Simulation summary

Pd(110)/ML ZrS3 contact by r2SCAN+rVV10 with HSE06 band edges (remark: the sheet didn't stay whole; this method failed a lab check: a barrier's change between two contacts, against spectra) => electron barrier 0.492 eV, hole barrier 1.53 eV
RhGe contact on ZnO(10-10) by r2SCAN with HSE06 band edges (remark: this method failed its lab check) => electron barrier -0.01 eV, hole barrier 2.51 eV
cubic YSb(100) on cubic SrS(100), lattice match 2 by r2SCAN+rVV10 with HSE06 band edges (remark: this method failed a lab check: a barrier's change between two metals on one substrate) => electron barrier 1.53 eV, hole barrier 1.89 eV
orthorhombic FeAl6(001) on hexagonal CdSe(10-10) by r2SCAN+rVV10 with HSE06 band edges (remark: this method failed a lab check: a barrier's change between two metals on one substrate) => electron barrier -0.30 eV, hole barrier 1.76 eV
trigonal PdTe2(0001) on orthorhombic YScO3(110) by r2SCAN+rVV10 with HSE06 band edges (remark: this method failed a lab check: a barrier's change between two metals on one substrate) => electron barrier 3.75 eV, hole barrier 2.56 eV
Zr contact on BAs(110) by r2SCAN with HSE06 band edges (remark: this method failed a lab check: a barrier's change between two contacts on one III–V crystal; this method failed a lab check: a barrier's change between two nitrides or other such compounds on Si or Ge) => electron barrier 1.06 eV, hole barrier 0.70 eV
Pnma Ni2Si(001) on P42/mnm Bi2MgO6(101) by r2SCAN+rVV10 with HSE06 band edges (remark: this method failed a lab check: a barrier's change between two metals on one substrate) => electron barrier -0.739 eV, hole barrier 1.81 eV
CuSe2 contact on β-Ga2O3(001) by r2SCAN with HSE06 band edges (remark: this method failed its lab check) => electron barrier 1.24 eV, hole barrier 2.94 eV
P-3m1 Co2AlSi2(11-20) on Pbam PbZrO3(100) by r2SCAN+rVV10 with HSE06 band edges (remark: this method failed a lab check: a barrier's change between two metals on one substrate) => electron barrier 1.76 eV, hole barrier 1.78 eV
YOF(0001) (rhombohedral oxyfluoride structure)–Be(0001) interface by r2SCAN+rVV10 with HSE06 band edges => electron barrier 3.35 eV
P0.8Dy0.2O1.67N0.42 deposited on GaN by r2SCAN with hybrid band edges (remark: a learned potential made the glass; this method failed a lab check: barrier for electrons; 4f levels left out) => electron barrier 4.137 eV
HfC contact on AlGaSb2(001) by r2SCAN with HSE06 band edges (remark: this method failed a lab check: a barrier's change between two contacts on one III–V crystal; this method failed a lab check: a barrier's change between two nitrides or other such compounds on Si or Ge) => electron barrier 0.52 eV, hole barrier 0.33 eV
rhombohedral Pd20Te7(01-12) on orthorhombic MgB7(010) by r2SCAN+rVV10 with HSE06 band edges (remark: this method failed a lab check: a barrier's change between two metals on one substrate) => electron barrier 1.33 eV, hole barrier 0.83 eV
C2/m TiO(001) on P63mc GaN(11-20) by r2SCAN+rVV10 with HSE06 band edges (remark: this method failed a lab check: a barrier's change between two metals on one substrate) => electron barrier 0.538 eV, hole barrier 2.66 eV
Ta(100)/ML SnS contact by r2SCAN+rVV10 with HSE06 band edges (remark: the sheet didn't stay whole; this method failed a lab check: a barrier's change between two contacts, against spectra) => electron barrier 0.95 eV, hole barrier 1.188 eV
cubic Ta(110) on tetragonal CdGeAs2(110) by r2SCAN+rVV10 with HSE06 band edges (remark: this method failed a lab check: a barrier's change between two metals on one substrate) => electron barrier -0.217 eV, hole barrier 0.671 eV